Computed values

amorphous As0.54Te0.12Se0.34 was studied in a learned potential, where its dens. equals 4.545 g/cc, its number density equals 33.136 atoms/nm³ and its average coordination number equals 2.558.
Y2ScAl (P4/mmm) was studied in DFT (r2SCAN), where its average atomic basin volume of yttrium from Bader analysis equals 21.5 Å3, its average atomic basin volume of scandium from Bader analysis equals 20.8 Å3 and its average atomic basin volume of aluminum from Bader analysis equals 39.2 Å3.
Na2MnSe2S (C2/m) was studied in DFT (r2SCAN), where its magnetic moment per atom equals 0.00 Bohr magnetons per atom.
Within r²SCAN+U, YbMnF5 (C2/c, monoclinic) is found to have an energy above the convex hull of 41 meV per atom, a crystallographic density D_x of 5.12 g/cc and an E_form (SOC) of -3.603 eV/atom.
Within r²SCAN+rVV10, Fr2PaAt6 (Fm-3m, cubic) is found to have a n(Pa 6d) per atom summed over filled states of 2.4, a centre of gravity of the occupied Pa 6d states with respect to the top of the valence band of -3.72 eV, a n(Pa 5f) per atom summed over filled states of 1.9, a centre of gravity of the occupied Pa 5f states with respect to the top of the valence band of -0.77 eV, a n(At 6p) per atom summed over filled states of 5.3 and a centre of gravity of the occupied At 6p states with respect to the top of the valence band of -2.40 eV.
BaPtAl6 (P4/mmm, tetragonal) was studied in PET-OMAD-S (machine-learned potential), where its E_f equals -0.45 eV/atom.
Within r²SCAN + spin-orbit coupling, conduction electrons in antiperovskite Sr3PN (Pm-3m, cubic) (remark: The undoped crystal's own electrons and holes change the coefficient by 10 μV/K or more up to 10¹⁸ per cm³ at 900 K, and the second set's often at heavier doping and lower temperature too. Those values hang on the gap, and on giving electrons and holes the same relaxation time. r2SCAN usually makes a gap too narrow. HSE06 gives these bands a gap of 1.29 eV) is found to have a thermopower S with 1e+18 carriers/cm³ at 900 K of -381 μV/K, a thermopower S with 1e+19 carriers/cm³ at 900 K of -381 μV/K, a thermopower S with 1e+20 carriers/cm³ at 900 K of -198 μV/K and a thermopower S with 1e+21 carriers/cm³ at 900 K of -71 μV/K.
Within PET-OMAD-S (machine-learned potential), Ge5Sn (I-4m2, tetragonal) is found to have an average κ_L at room temperature of 17.27 W/(m·K), a basal-plane (⊥ c) lattice thermal conductivity at room temperature of 19.23 W/(m·K), a c-axis component of the lattice thermal conductivity tensor at room temperature of 13.37 W/(m·K) and an isotopically pure lattice thermal conductivity κ_pure at room temperature, averaged over x, y and z of 18.37 W/(m·K).
Within r²SCAN+rVV10, C22H19NOSe (P1, triclinic) is found to have a C11 of 19.6 GPa, a C12 of 8.1 GPa, a C13 of 8.1 GPa, a C22 of 21.4 GPa, a C23 of 8.4 GPa and a C33 of 14.5 GPa.
Within DFT-PBEsol, Ti3C2N (P-3m1, trigonal) (+2.4% [1-100] uniaxial strain, lateral dimensions fixed) is found to have a lowest zone-center optical phonon frequency (negative if imaginary) of 178.3 1/cm.
Ni2CoGa (C2/m, monoclinic) was studied in DFT (r2SCAN), where its Ni-3d N(E_F) per eV per Ni atom equals 0.66, its Co-3d N(E_F) per eV per Co atom equals 0.77, its Ga-4s N(E_F) per eV per Ga atom equals 0.052 and its Ga-4p N(E_F) per eV per Ga atom equals 0.23.
Ni2CuSn4 (R-3m, rhombohedral) was studied in DFT-PBEsol, where its cell volume per atom equals 18.4 A^3/atom.
BiRu2O5 (P4/mmm, tetragonal) was studied in r²SCAN+rVV10, where its theoretical VBM–CBM gap equals 0.00 eV.
Within DFT (r2SCAN), ordered Ba0.5Ca0.5GaSi (P6_3/mmc, hexagonal) is found to have a cell volume per atom of 24.1 A^3/atom.
Within DFT (r2SCAN), Sr2Pd3Zn6 (P-62m, hexagonal) is found to have a CIELAB lightness of 86, a CIE a* of -1, a b* value of 2 and a chroma in the CIE L*a*b* colour space of 2.
ordered Sc2AsTe0.5Se0.5 (P2/m, monoclinic) was studied in DFT (r2SCAN), where its C44 equals 64.8 GPa, its C55 equals 65.0 GPa, its C66 equals 55.1 GPa, its C15 equals -17.6 GPa, its C25 equals 17.1 GPa and its C35 equals 1.0 GPa.
TaVPd (P4/nmm, tetragonal) was studied in DFT (r2SCAN), where its maximum ρλ over the transport axes equals 15.2 ×10⁻¹⁶ Ω m².
Holes in stannite Cu2CdSnSe4 (I-42m) was studied in r²SCAN + spin-orbit coupling (remark: The undoped crystal's own electrons and holes change the coefficient by 10 μV/K or more up to 10¹⁹ per cm³ at 300 K, up to 10²⁰ at 600 K and up to 10²⁰ at 900 K, and the second set's often at heavier doping and lower temperature too. Those values, of which some even have their sign reversed, hang on the gap, and on giving electrons and holes the same relaxation time. r2SCAN can close a real gap), where its (S²σ/τ)_max at room temperature subject to abs(S) ≥ 100 μV/K equals 12 ×10¹⁰ W/(m K² s).
Within DFT (r2SCAN), CaMg2MnH8 (P-3m1, trigonal) is found to have a theoretical smallest direct gap of 1.01 eV.
AlGaTeSSe (Pc, monoclinic) ([100]–[010] shear strain: +1.12%) was studied in DFT (r2SCAN), where its hole effective mass m_h* harmonically averaged over directions equals 0.587 m₀, its strain energy E_s equals 0.288 meV per atom and its shear stress component equals 0.290 GPa.
FrAuNpSe3 (Cmcm, orthorhombic) was studied in r²SCAN+rVV10, where its V_zz at the Fr nucleus equals 15.9 ×10²¹ V/m² and its EFG asymmetry parameter η at the Fr site equals 0.50.
Zr6Pd7Ga16 (Fm-3m, cubic) was studied in DFT (r2SCAN) (remark: has imaginary modes; without LO-TO splitting), where its highest phonon wavenumber at q = 0 (without LO–TO splitting) equals 250 1/cm.
WRe2Te4 (P-1, triclinic) (temperature: 600, bands: hse06, carriers: electrons, doping: 19) was studied in perturbation theory (r²SCAN), where its ε_∞ (AMSET input) equals 15.3.
amorphous Ga0.06As0.36Te0.58 was studied in r²SCAN+rVV10 (remark: a learned potential made the glass), where its dens. equals 5.377 g/cc, its elastic modulus equals 21.495 GPa, its average coordination number equals 2.600, its bond length (mean) equals 2.649 angstrom and its ΔE_form equals 0.053 eV/atom.
ordered LaAlTe0.5Se2.5 (Amm2, orthorhombic) was studied in r²SCAN+D4, where its crystallographic density D_x equals 5.88 g/cc and its energy above the lowest-energy combination of other phases equals 99 meV per atom.
Within DFT (r2SCAN), CaIn12Sn6 (R-3, rhombohedral) is found to have a ħω_p of 4.28 eV, a root-mean-square Fermi velocity of 6.47 ×10⁵ m/s, a ρ_0λ product of 18.4 ×10⁻¹⁶ Ω m², a smallest principal plasma frequency of 4.19 eV, a largest principal plasma frequency of 4.32 eV and a best-axis ρλ of 18.1 ×10⁻¹⁶ Ω m².
Within hybrid DFT (HSE06), Fr4MnSb2Cl12 (R-3m) is found to have a bandgap calculated with spin–orbit coupling (SOC) of 3.30 eV.
ordered Na0.5Li0.5NbO2 (P-6m2, hexagonal) (2/2 superlattice) was studied in DFT-PBEsol, where its bulk modulus B_0 equals 162 GPa.
Within HSE06 + spin-orbit coupling, conduction electrons in La2CrO6 (C2/c, monoclinic) (remark: The electrons are so heavy that they may hop rather than move in bands, which the calculation assumes) is found to have a thermopower S with 1e+18 carriers/cm³ at room temperature of -731 μV/K, a thermopower S with 1e+19 carriers/cm³ at room temperature of -533 μV/K, a thermopower S with 1e+20 carriers/cm³ at room temperature of -337 μV/K and a thermopower S with 1e+21 carriers/cm³ at room temperature of -163 μV/K.
Within hybrid DFT (HSE06), C on O's site next to Hf on Zr's site in monoclinic ZrO2 (P21/c) (remark: C_O–Hf_Zr(+6) may not be converged; shallow levels aren't counted) is found to have a maximum stable charge of 6 e.
Nb21S8(110) on top of Pt2B(0001) was studied in r²SCAN+rVV10, where its ideal work of separation equals 4.97 J/m^2, its shortest interatomic distance across the interface equals 2.33 angstrom and its contact potential difference Φ(film) − Φ(substrate) equals -1.83 eV.
Within SevenNet-l3i5 (machine-learned potential), FePb2 (I4/mcm, tetragonal) is found to have a cell volume per atom of 22.3 A^3/atom.